Calculated properties

Se2SmTl in R-3m, no. 166 (carriers: both) was studied in a model fitted to full electron-phonon transport (PBEsol, on bands fitted to HSE06's), where its best power factor with electrons, as a mean over directions, by a model fitted to full matrix elements equals 15 μW/(cm K²) and its best power factor with holes, as a mean over directions, by a model fitted to full matrix elements equals 3.5 μW/(cm K²). Within a model fitted to full electron-phonon transport (PBEsol, on bands fitted to HSE06's), OZn (carriers: electrons) is found to have a best power factor with electrons, as a mean over directions, by a model fitted to full matrix elements of 5.3 μW/(cm K²).